Calculated properties

crystal; symmetry; system; functional; remark; result
Co2FeV3(PO4)6; P1, No. 1; -; r2SCAN+U; -; electron effective mass 24.00 electron masses
La2Pt3Cu; Fmmm, No. 69; -; r2SCAN; -; "electrons per atom (filled shells, La 5d) 2.0; band centre from the Fermi level (filled shells, La 5d) -3.17 eV; electrons per atom (filled shells, La 4f) 0.2; band centre from the Fermi level (filled shells, La 4f) -2.49 eV; electrons per atom (filled shells, Pt 5d) 9.0; band centre from the Fermi level (filled shells, Pt 5d) -3.28 eV"
KHAs2O6; P2_1/c, No. 14; -; r2SCAN; -; static dielectric constant 7
C7H3F2As; P2_1/m, No. 11; at 4 GPa; rVV10; doubtful: the cell isn't fully relaxed; volume 11 Å³ per atom
Rb2(H3PO4)(SeO4); Pc, No. 7; -; r2SCAN; -; formation energy -1.6 eV per atom
Se in place of As or P at the interface of In0.5Ga0.5P on GaAs(001); -; 1.56×10¹⁴ per cm²; HSE06; -; "energy relative to the main interface site (in place of As, in the interior of GaAs) 0.11 eV; energy relative to the main interface site (in place of As, in the first atomic layer of GaAs) 0.05 eV; energy relative to the main interface site (in place of P, in the second atomic layer of In0.5Ga0.5P) 0.00 eV; energy relative to the main interface site (in place of P, in the interior of In0.5Ga0.5P) -0.01 eV"
Ca2MnTaO6; P21/m; -; r2SCAN+U shifted to the HSE06 gap; -; "refractive index at 589 nm (at 30° from c) 2.09; refractive index at 589 nm (at 35° from a) 2.18; refractive index at 589 nm (along b) 2.30"
BeBr2; Ibam; at 300 K; r2SCAN+rVV10; -; "median speed (heat carriers along the best direction) 2.7 km/s; median lifetime (heat carriers along the best direction) 4.6 ps"